Computed values

[r²SCAN] orthorhombic CaBiFeB2O7 (Cmm2, No. 35): cell volume V = 535.2 Å³, number of atoms in the cell = 48
[BEEF-vdW] rhombohedral Na5Sn2 (R-3m, No. 166): cell volume V (hexagonal axes) = 594.0 Å³, number of formula units Z = 3, volume per atom = 28.29 Å³
[PBE] NaGe3P3 (Pmc21): cell volume V (14 atoms) = 328.6 Å³
[PET-OMAD-S (machine-learned potential)] BC8 Ge: unit cell volume = 333.7 Å³, number of atoms in the cell = 16
[r2SCAN+rVV10] monoclinic BaSn2Bi (Cm, No. 8): unit cell volume = 1037 Å³, number of atoms in the cell = 32, volume per atom = 32.42 Å³
[r2SCAN+rVV10] hexagonal FeBrCl (P63mc, No. 186): cell volume V = 138.3 Å³, number of atoms in the cell = 6, volume per atom = 23.05 Å³
[PBEsol] Cs2AgBiCl6 (P4/mmm): unit cell volume = 314.1 Å³, number of formula units Z = 1
[r²SCAN] Ru2MoGa (P4/mmm): cell volume V = 56.04 Å³, number of formula units Z = 1
[PBEsol] tetragonal GaAlS2 (I4/mcm, No. 140): cell volume V = 317.3 Å³, number of formula units Z = 4
[r²SCAN] Pd3Se2 (R32): unit cell volume (hexagonal axes) = 283.6 Å³, number of atoms in the cell = 15
[r²SCAN] tetragonal YZrSiO4(PO4) (I-4m2, No. 119): volume of the conventional unit cell (Z = 2) = 272.9 Å³, volume per atom = 11.37 Å³
[r2SCAN+rVV10] Mg2CrF6 (Pmn21): cell volume V (18 atoms) = 208.3 Å³
[r²SCAN] monoclinic Sr2TaNbO7 (Cm, No. 8): unit cell volume = 392.2 Å³, number of atoms in the cell = 22, volume per atom = 17.83 Å³
[PBEsol] tetragonal CdAs2 (P43212, No. 96): unit cell volume = 645.2 Å³, number of atoms in the cell = 24
[r²SCAN] monoclinic ordered Zn0.4Cd0.6S0.2Te0.8 (Cm, No. 8): cell volume V (20 atoms) = 604.5 Å³, volume per atom = 30.22 Å³
[SCAN+rVV10] Ti (Pm-3n): volume of the unit cell = 139.1 Å³, number of atoms in the cell = 8, volume per atom = 17.39 Å³
[r2SCAN+D3(BJ)] trigonal AsSeCl (P3m1, No. 156): unit-cell volume = 71.59 Å³, number of atoms in the cell = 3
[PBEsol] tetragonal TlInTe2 (I4/mcm): unit cell volume = 499.5 Å³, number of atoms in the cell = 16, volume per atom = 31.22 Å³
[PBEsol] cubic BaSrZrPbO6 (F-43m, No. 216): unit cell volume (Z = 4) = 594.9 Å³, volume per atom = 14.87 Å³
[r²SCAN] tetragonal Sc2IrAl8 (P4/mmm, No. 123): cell volume (11 atoms) = 187.9 Å³, volume per atom = 17.08 Å³
[HSEsol] trigonal ordered Rb2K0.875Na0.125RhCl6 (P-3m1, No. 164): volume of the unit cell = 2538 Å³, number of atoms in the cell = 80
[r2SCANh] orthorhombic BaYAgSe3 (Cmcm, No. 63): volume of the conventional unit cell (Z = 4) = 652.6 Å³, volume per atom = 27.19 Å³
[r2SCAN+U+rVV10] monoclinic TiGe2F8 (C2/c, No. 15): unit cell volume = 620.0 Å³, number of formula units Z = 4
[optB86b-vdW] monoclinic PaSe2Br (P21/m, No. 11): volume of the conventional unit cell (Z = 2) = 220.1 Å³, volume per atom = 27.51 Å³